Simulation summary

Task: estimate the hybrid DFT (HSE06) result for Ba2Sn2S5 [C2/m].
Answer: calculated minimum direct energy gap 1.09 eV, calculated SOC-corrected band gap 0.27 eV and calculated minimum direct band gap with spin-orbit coupling 1.09 eV

Q: What does r2SCAN+SOC give for electrons in Mg2CdZnO4 [I-42m]?
A: The thermoelectric power (TEP) at 600 K with doping of 1e+18 per cubic centimetre is -421 μV/K, the thermoelectric power (TEP) at 600 K with doping of 1e+19 per cubic centimetre is -229 μV/K and the thermoelectric power (TEP) at 600 K with doping of 1e+20 per cubic centimetre is -80 μV/K.

Q: What does HSE06+D3 give for ThPo2 [P-3m1]?
A: The magnetic moment per atom is 0.00 μB per atom.

Q: What does DFT (r2SCAN) give for Mg7In2Al2 [C2/m]?
A: The mean Bader charge on magnesium atoms is 1.21 e, the mean Bader charge on indium atoms is -2.52 e and the mean Bader charge on aluminum atoms is -1.71 e.

Q: What does DFT (LDA) give for rhombohedral In2Al3P5 (indium aluminum phosphide) [R3m]?
A: The directional harmonic mean hole mass ⟨1/mh*⟩⁻¹ is 0.281 m_0.

Q: What does DFT (r2SCAN) give for tetragonal Y2Cu2O2TeS [P4mm]?
A: The one-dimensional rms displacement of Y atoms at 298 K is 0.077 Å, the one-dimensional rms displacement of Cu atoms at 298 K is 0.141 Å, the one-dimensional rms displacement of O atoms at 298 K is 0.080 Å, the one-dimensional rms displacement of Te atoms at 298 K is 0.097 Å and the one-dimensional rms displacement of S atoms at 298 K is 0.101 Å.

Task: estimate the hybrid DFT (HSE06) result for trigonal PtPd2 intermetallic [P-3m1] (+1% (0001) biaxial strain).
Answer: calculated Eg 0.00 eV

Task: estimate the DFT (r2SCAN) result for TlV2TeO8 [C2/m].
Answer: volume per atom 16.6 A^3/atom